Calculated properties

CrSbO₂F₆ (P1̄)
functional: r²SCAN+U+rVV10
modulus of rigidity (G): 16.4 GPa
Young's modulus: 39.7 GPa
Poisson's ratio (μ): 0.21
mass density: 4.23 g/cm³
modulus of hydrostatic compression: 21.4 GPa
universal anisotropy index A^U: 0.71

Ca₃AgGa₂ (P4/mmm)
functional: r²SCAN
modulus of rigidity (G): 26.1 GPa
Young's modulus: 64.9 GPa
Poisson's ratio (μ): 0.24
mass density: 4.15 g/cm³
modulus of hydrostatic compression: 41.7 GPa
universal anisotropy index A^U: 0.77

GdSi2 (P6/mmm)
functional: r²SCAN
modulus of rigidity (G): 37.7 GPa
Young's modulus: 99.1 GPa
Poisson's ratio (μ): 0.31
mass density: 6.12 g/cm³
modulus of hydrostatic compression: 87.9 GPa
universal anisotropy index A^U: 2.3
experiment: GdSi2 (phase not stated): density = 6.429 g/cm³ (X-ray)

RhPt₆Al (P4/mmm)
functional: r²SCAN
modulus of rigidity (G): 79.3 GPa
Young's modulus: 215 GPa
Poisson's ratio (μ): 0.36
mass density: 18.1 g/cm³
modulus of hydrostatic compression: 250 GPa
universal anisotropy index A^U: 0.39

TlCuZrSe₂S (Cmcm)
functional: r²SCAN
modulus of rigidity (G): 27.8 GPa
Young's modulus: 69.0 GPa
Poisson's ratio (μ): 0.24
mass density: 6.60 g/cm³
modulus of hydrostatic compression: 41.5 GPa
universal anisotropy index A^U: 0.93

SrPdAs (P63/mmc)
functional: r²SCAN
modulus of rigidity (G): 31 GPa
Young's modulus: 82 GPa

Ba₃GeI₂ (Fddd)
functional: r²SCAN+rVV10
modulus of rigidity (G): 12.6 GPa
Young's modulus: 31.8 GPa
Poisson's ratio (μ): 0.26
mass density: 4.71 g/cm³
modulus of hydrostatic compression: 22.4 GPa
universal anisotropy index A^U: 1.1

Ba2SeS (I41/amd)
functional: r²SCAN+rVV10
modulus of rigidity (G): 25.0 GPa
Young's modulus: 62.9 GPa
Poisson's ratio (μ): 0.26
mass density: 4.66 g/cm³
modulus of hydrostatic compression: 43.5 GPa
universal anisotropy index A^U: 1.1

Ag₃In₃SnS₈ (R3̄m)
functional: r²SCAN
modulus of rigidity (G): 21.8 GPa
Young's modulus: 58.9 GPa
Poisson's ratio (μ): 0.35
mass density: 5.47 g/cm³
modulus of hydrostatic compression: 64.7 GPa
universal anisotropy index A^U: 1.9

FeMo₃O₆ (Pc)
functional: r²SCAN+U
modulus of rigidity (G): 59 GPa
Young's modulus: 160 GPa

Ca₂CdO₃ (Immm)
functional: r²SCAN+rVV10
modulus of rigidity (G): 72 GPa
Young's modulus: 181 GPa

NiPdAg (P4/nmm)
functional: r²SCAN
modulus of rigidity (G): 47.0 GPa
Young's modulus: 128 GPa
Poisson's ratio (μ): 0.36
mass density: 10.6 g/cm³
modulus of hydrostatic compression: 151 GPa
universal anisotropy index A^U: 1.6

Y2(CN2)3 (R-3c)
functional: r²SCAN
modulus of rigidity (G): 22.2 GPa
Young's modulus: 60.9 GPa
Poisson's ratio (μ): 0.37
mass density: 2.77 g/cm³
modulus of hydrostatic compression: 67.3 GPa
universal anisotropy index A^U: 3.0

Sc₄AlN₃ (P6₃/mmc)
functional: r²SCAN
modulus of rigidity (G): 111 GPa
Young's modulus: 267 GPa
Poisson's ratio (μ): 0.20
mass density: 3.76 g/cm³
modulus of hydrostatic compression: 147 GPa
universal anisotropy index A^U: 0.03

1T-TiS2 (P-3m1)
functional: r²SCAN+rVV10
modulus of rigidity (G): 30.7 GPa
Young's modulus: 74.1 GPa
Poisson's ratio (μ): 0.21
mass density: 3.22 g/cm³
modulus of hydrostatic compression: 33.3 GPa
universal anisotropy index A^U: 3.9
experiment: density = 3.22 g/cm³ (293 K), bulk modulus = 45.9 GPa

Fe₆Ge₁₆Si₃ (R3̄m)
functional: r²SCAN
modulus of rigidity (G): 53 GPa
Young's modulus: 131 GPa

Mg₄ZrN₄ (P1̄)
functional: r²SCAN
modulus of rigidity (G): 56.8 GPa
Young's modulus: 146 GPa
Poisson's ratio (μ): 0.29
mass density: 3.53 g/cm³
modulus of hydrostatic compression: 113 GPa
universal anisotropy index A^U: 1.7

Cu₂Mo₃Se₄ (P1̄)
functional: r²SCAN
modulus of rigidity (G): 25.4 GPa
Young's modulus: 65.7 GPa
Poisson's ratio (μ): 0.29
mass density: 6.87 g/cm³
modulus of hydrostatic compression: 46.1 GPa
universal anisotropy index A^U: 2.0

Ca₃Pt₂Au (Cmmm)
functional: r²SCAN
modulus of rigidity (G): 31.0 GPa
Young's modulus: 81.1 GPa
Poisson's ratio (μ): 0.31
mass density: 9.01 g/cm³
modulus of hydrostatic compression: 69.6 GPa
universal anisotropy index A^U: 0.06

MgRu₂O₆ (P4₂/mnm)
functional: r²SCAN
modulus of rigidity (G): 86.2 GPa
Young's modulus: 227 GPa
Poisson's ratio (μ): 0.31
mass density: 5.60 g/cm³
modulus of hydrostatic compression: 201 GPa
universal anisotropy index A^U: 3.1

Y₁₀Si₁₇ (Imm2)
functional: r²SCAN
modulus of rigidity (G): 66.2 GPa
Young's modulus: 159 GPa
Poisson's ratio (μ): 0.20
mass density: 4.23 g/cm³
modulus of hydrostatic compression: 88.8 GPa
universal anisotropy index A^U: 0.30

Y2RhSn (P21/m)
functional: r²SCAN
modulus of rigidity (G): 31.7 GPa
Young's modulus: 83.5 GPa
Poisson's ratio (μ): 0.32
mass density: 6.66 g/cm³
modulus of hydrostatic compression: 75.5 GPa
universal anisotropy index A^U: 0.78

ilmenite-type MgGeO3 (R-3)
functional: r²SCAN+U
modulus of rigidity (G): 108 GPa
Young's modulus: 271 GPa

Ca₂PtRuO₆ (C2/m)
functional: r²SCAN
modulus of rigidity (G): 57.0 GPa
Young's modulus: 155 GPa
Poisson's ratio (μ): 0.36
mass density: 6.74 g/cm³
modulus of hydrostatic compression: 184 GPa
universal anisotropy index A^U: 1.7